Simulation summary

Pd$_5$FeCo$_2$ [I4/mmm, tetragonal]
functional: HSE06
remark: another spin order may be lower
total spin moment: 9.59 μB per formula unit

Pd$_2$Li$_3$H$_5$ [Immm, orthorhombic]
functional: r2SCAN
total spin moment: 0.00 μB per formula unit

Nd2Sc2SnSiO [C2/m]
functional: r2SCAN
remark: 4f moments left out
total spin moment: 1.65 μB per formula unit

Mo$_9$Ba$_4$S$_{22}$ [P$\bar{1}$, triclinic]
functional: r2SCAN
total spin moment: 0.00 μB per formula unit

V$_2$YRbO$_6$ [P4/mmm, tetragonal]
functional: HSE06
remark: other calculations of this phase find no net moment
total spin moment: 2.0 μB per formula unit

MnP [Pnma]
functional: PBEsol
remark: other calculations of this phase find no net moment
total spin moment: 1.23 μB per formula unit

SiP$_2$ (silicon diphosphide) [I$\bar{4}$2m, tetragonal]
functional: r²SCAN+rVV10
total spin moment: 0.00 μB per formula unit

NiPt$_5$ [Amm2, orthorhombic]
functional: PBEsol
remark: another spin order may be lower
total spin moment: 1.92 μB per formula unit